Simulation summary

crystal & symmetry & method & result \\
\hline
orthorhombic MoSnS$_2$Te$_2$ & Imm2 & DFT-PBEsol & conventional cell volume (24 atoms) 656.2 Å³ \\
AlB2-type NbB2 & P6/mmm & DFT-r2SCAN & conventional cell volume (3 atoms) 27.70 Å³ \\
triclinic Cs$_3$CuHf$_2$Te$_{10}$ & P$\bar{1}$ & r2SCAN+rVV10 & conventional cell volume (Z = 2) 1197 Å³ \\
elpasolite Cs$_2$NaInF$_6$ & - & DFT-PBE & conventional cell volume (40 atoms) 750.9 Å³ \\
monoclinic Li$_2$SnF$_6$ & C2/m & DFT-PBE & conventional cell volume 294.5 Å³; number of atoms in the cell 18 \\
tetragonal Pr$_2$Ru$_3$Ge$_5$ & P4/mnc & DFT-r2SCAN & conventional cell volume (40 atoms) 726.8 Å³ \\
Mn2Ga2AlSi & Pmm2 & DFT-r2SCAN & conventional cell volume (6 atoms) 81.96 Å³ \\
monoclinic Rh$_5$IrSe$_8$ & P2 & DFT-r2SCAN & conventional cell volume 782.0 Å³; number of atoms in the cell 42 \\